Crystal & Space group & Case & Method & Phonon thermal conductivity [W/m·K] & Isotope-pure lattice thermal conductivity (LTC) [W/m·K] & Lattice thermal conductivity at a grain size of 100 nm [W/m·K] & Lattice thermal diffusivity αL [mm²/s] & Volumetric heat capacity at constant volume [MJ/(m³ K)] & Heat-capacity-weighted anharmonic phonon linewidth as a percentage of frequency \\
\hline
monoclinic CsRbWS₄ & P2₁/m, monoclinic & at 300 K & r2SCAN+rVV10 & 0.49 & 0.49 & 0.43 & 0.41 & 1.20 & 5.8 \\